We ran DFT-r2SCAN on Sc$_{6}$IrSe$_{2}$ in P$\bar{6}$2m, #189 and found that its wavelength at the reflectance minimum is 440 nm and its reflectance at the dip is 35 %.
When La$_{2}$Ir$_{4}$GaGe$_{3}$ in P$\bar{4}$m2, #115 is calculated with DFT-r2SCAN, the E$_{f}$ is -0.87 eV per atom.
We ran B3LYP on Pb2O3 in P21/c and found that its calculated smallest direct gap is 2.52 eV.
When CoCuAu$_{8}$ in Cmmm, #65 is calculated with HSEsol (remark: not the ground state), the calculated band gap E$_{g}$ is 0.00 eV.